First-principles data

When InNiF6 (R-3) is calculated with PBEsol, the total magnetic moment is 1.00 μB per formula unit.

We ran rVV10 on VS2 (R3m) (remark: other calculations of this phase find no net moment) and found that its total spin moment is 0.85 μB per formula unit.